Calculated properties

Compound & Space group & Functional & Result \\
\hline
AuPd₃ & Pmm2, orthorhombic & LDA & volume of the conventional unit cell 59.40 Å³; number of formula units Z 1 \\
Ge₃Si & C2/m, monoclinic & Tersoff (force field) & volume of the conventional unit cell 702.0 Å³; number of atoms in the cell 32 \\
Cs7SbH2Br2 & Imm2 & r2SCAN+rVV10 & volume of the conventional unit cell (24 atoms) 1117 Å³ \\
Tl₂ZnF₄ & I4/mmm, tetragonal & PBEsol & volume of the conventional unit cell 232.1 Å³; number of atoms in the cell 14 \\
In5Al7O18 & P-31m & HSE06 & volume of the conventional unit cell (30 atoms) 314.1 Å³ \\
Rh5InAl4 & P4/mmm & PBEsol & volume of the conventional unit cell 137.7 Å³; number of formula units Z 1 \\
FeCoNi₂Al₂ & P-3m1, trigonal & r2SCAN & volume of the conventional unit cell 70.02 Å³; number of atoms in the cell 6 \\
Ni₃Ga₇ & Im-3m, cubic & PBEsol & volume of the conventional unit cell 579.6 Å³; number of atoms in the cell 40 \\
phosphoric acid & Cm, monoclinic & r2SCAN+D3(BJ) & volume of the conventional unit cell (Z = 2) 139.4 Å³ \\
Ir₂Si & Fm-3m, cubic & PET-OMAD-S (machine-learned potential) & volume of the conventional unit cell (Z = 4) 174.6 Å³ \\
SbOSeCl₇ & P1, triclinic & r2SCAN+D4 & volume of the conventional unit cell 269.5 Å³; number of formula units Z 1 \\
Ag₂AlF₅ & Cmcm, orthorhombic & r2SCAN & volume of the conventional unit cell 410.2 Å³; number of formula units Z 4; volume per atom 12.82 Å³ \\
CsCuF₆ & R-3, rhombohedral & PBEsol & volume of the conventional unit cell (hexagonal axes, 24 atoms) 387.4 Å³ \\
chalcopyrite CdSiAs2 & I-42d & rVV10 & volume of the conventional unit cell 401.8 Å³; number of formula units Z 4 \\
BaCaO₂ & Pnma, orthorhombic & r2SCAN & volume of the conventional unit cell (16 atoms) 281.8 Å³ \\
Bi₇Cu₁₆NbO₃₂ & C2, monoclinic & r2SCAN+U & volume of the conventional unit cell 1272 Å³; number of atoms in the cell 112; volume per atom 11.36 Å³ \\
alpha-vanadium pentoxide & - & r2SCAN & volume of the conventional unit cell 178.4 Å³; number of atoms in the cell 14 \\
Mg2Si & Fm-3m & PET-OMAD-S (machine-learned potential) & volume of the conventional unit cell 252.7 Å³; number of formula units Z 4 \\
Tl₂HgInO₄ & P4/mmm, tetragonal & r2SCAN & volume of the conventional unit cell (8 atoms) 122.4 Å³; volume per atom 15.30 Å³ \\
Ca3La & Pm-3m & PBEsol & volume of the conventional unit cell 157.5 Å³; number of atoms in the cell 4 \\
BaSr2MgP2O & I4mm & HSE06 & volume of the conventional unit cell (14 atoms) 357.2 Å³ \\
diplatinum silicide & Fm-3m, cubic & r2SCAN+rVV10 & volume of the conventional unit cell (Z = 4) 183.1 Å³ \\
MgZn₃S₄ & P3m1, trigonal & PBE & volume of the conventional unit cell (8 atoms) 167.2 Å³ \\
GaAl₂AsP₂ & P3m1, trigonal & PET-OMat-S+D3(BJ) (machine-learned potential) & volume of the conventional unit cell (Z = 1) 126.3 Å³ \\
Pb₂ZrNbO₆ & R3m, rhombohedral & PBE & volume of the conventional unit cell (hexagonal axes) 429.5 Å³; number of formula units Z 3 \\
CoNi₂Al₃ & P2/m, monoclinic & PBE & volume of the conventional unit cell (12 atoms) 144.1 Å³ \\
CsSbSe₂ & P2₁/c, monoclinic & PBE+D3 & volume of the conventional unit cell (16 atoms) 562.4 Å³ \\
SrCaCuAl & Cm, monoclinic & PBEsol & volume of the conventional unit cell 242.3 Å³; number of atoms in the cell 8 \\
VPd₆Au₂ & P-62m, hexagonal & r2SCAN & volume of the conventional unit cell 139.1 Å³; number of formula units Z 1 \\
C₅H₃BrOS & P2₁/c, monoclinic & rVV10 & volume of the conventional unit cell (Z = 4) 584.6 Å³; volume per atom 13.29 Å³ \\
ZrTa₂CrC₄ & R3m, rhombohedral & MACE-MPA-0 (machine-learned potential) & volume of the conventional unit cell (hexagonal axes) 260.5 Å³; number of formula units Z 3; volume per atom 10.85 Å³ \\
Li₂GeSiS₄ & Pmn2₁, orthorhombic & r2SCAN & volume of the conventional unit cell 325.9 Å³; number of formula units Z 2 \\